Calculated properties

Within rev-vdW-DF2, Mo<sub>4</sub>SSe<sub>3</sub>Te<sub>4</sub> in Pm is found to have a unit cell volume of 272.3 Å³, a number of formula units Z of 1 and a volume per atom of 22.69 Å³.
Within r²SCAN, La3Ge in I4/mmm is found to have a unit-cell volume (8 atoms) of 234.3 Å³.
Ba<sub>4</sub>SbI<sub>2</sub>Cl<sub>3</sub> in Cm was studied in PET-OMat-S (machine-learned potential), where its cell volume equals 913.6 Å³, its number of atoms in the cell equals 20 and its volume per atom equals 45.68 Å³.
Ga4Te3Se3 in P1 was studied in HISS, where its volume of the unit cell equals 284.9 Å³ and its number of formula units Z equals 1.
Within r²SCAN+rVV10, Ni<sub>2</sub>TiS<sub>3</sub> in P6<sub>3</sub>/mmc is found to have a cell volume V of 170.3 Å³, a number of formula units Z of 2 and a volume per atom of 14.19 Å³.
Within r²SCAN, CsKPH in P3m1 is found to have a unit cell volume (4 atoms) of 126.9 Å³.
Within r²SCAN+rVV10, MgHf3S6 in I41/amd is found to have a conventional cell volume (Z = 8) of 1716 Å³.
Within r²SCAN, FeIr<sub>3</sub> in I-43m is found to have a unit cell volume of 441.3 Å³ and a number of atoms in the cell of 32.
Within PBE, CdSiO3 in Cm is found to have a unit cell volume (Z = 4) of 250.0 Å³.
NiBr<sub>2</sub> in R-3m was studied in rVV10, where its cell volume (hexagonal axes, 9 atoms) equals 215.3 Å³.
Within r²SCAN, LiYSiO<sub>4</sub> in Pnma is found to have a unit cell volume of 334.6 Å³ and a number of atoms in the cell of 28.
Within MACE-MPA-0 (machine-learned potential), Ba<sub>2</sub>Ag<sub>4</sub>In<sub>3</sub>Ga in P-4m2 is found to have a unit cell volume (10 atoms) of 272.4 Å³.
Within MACE-MPA-0+D3(BJ) (machine-learned potential), NaCl-type SrS is found to have a volume of the conventional unit cell (8 atoms) of 214.7 Å³.
Within PET-OMat-S (machine-learned potential), CoRhAs<sub>2</sub> in P-3m1 is found to have a cell volume (Z = 1) of 60.39 Å³ and a volume per atom of 15.10 Å³.
Within r²SCAN, rock-salt YN in Fm-3m is found to have a unit cell volume of 117.4 Å³ and a number of formula units Z of 4.
Within rev-vdW-DF2, 2H-WSSe is found to have a unit cell volume (6 atoms) of 116.5 Å³.